Q: What does PBEsol give for Ti2CuAl in No. 139?
A: The elastic constant C44 is 110.5 GPa, the Drude plasma energy (mean over directions) is 5.074 eV, the Drude plasma energy (in the basal plane) is 5.477 eV, the Drude plasma energy (along c) is 4.150 eV, the resistivity times mean free path, ρλ (mean over directions) is 7.138 10⁻¹⁶ Ω m² and the resistivity times mean free path, ρλ (in the basal plane) is 6.078 10⁻¹⁶ Ω m².